First-principles data

hybrid DFT (HSE06) run on Sr6AuN (No. 12) finished: volume of the conventional unit cell (16 atoms) = 643.5 Å³
DFT-PBEsol run on Tl2SnS3 (C2/m) finished: unit cell volume = 639.8 Å³, number of formula units Z = 4
DFT-PBEsol run on MoCr3Si4 (No. 146) finished: conventional cell volume (hexagonal axes, Z = 3) = 298.3 Å³
MACE-MPA-0 (machine-learned potential) run on ScTiRe4 (No. 216) finished: conventional cell volume (Z = 4) = 405.8 Å³
DFT (LDA) run on RuCuGa4 (No. 47) finished: unit cell volume (Z = 1) = 89.49 Å³, volume per atom = 14.92 Å³
vdW-DF2 run on NaCrSi2O6 (No. 15) finished: cell volume V = 445.2 Å³, number of formula units Z = 4, volume per atom = 11.13 Å³
MACE-MPA-0 (machine-learned potential) run on Ga3AlSb4 (Amm2) finished: unit-cell volume = 477.4 Å³, number of formula units Z = 2
HSEsol run on LiLaAg15Ga8Al7Se32 (No. 3) finished: unit cell volume = 1562 Å³, number of formula units Z = 1, volume per atom = 24.40 Å³
DFT (LDA) run on CdSnS3 (R-3) finished: unit cell volume (hexagonal axes) = 641.3 Å³, number of atoms in the cell = 30
revPBE run on LiCu3TiS4 (No. 215) finished: volume of the conventional unit cell = 173.4 Å³, number of formula units Z = 1
DFT-PBEsol run on manganese sulfide (MnS) (No. 166) finished: unit-cell volume (hexagonal axes) = 95.99 Å³, number of atoms in the cell = 6
DFT (r2SCAN) run on Ca6N3ICl2 (No. 164) finished: unit-cell volume = 242.4 Å³, number of atoms in the cell = 12
DFT (LDA) run on InP (P63/mmc) finished: cell volume V = 80.96 Å³, number of atoms in the cell = 4
hybrid DFT (HSE06) run on SnMg3O4 (No. 115) finished: cell volume (Z = 1) = 108.1 Å³, volume per atom = 13.51 Å³
PET-OMAD-S (machine-learned potential) run on B4PAs2Sb (No. 25) finished: unit cell volume (Z = 1) = 112.0 Å³
DFT-PBE run on Ga2Al3P3As2 (No. 44) finished: unit cell volume = 438.1 Å³, number of formula units Z = 2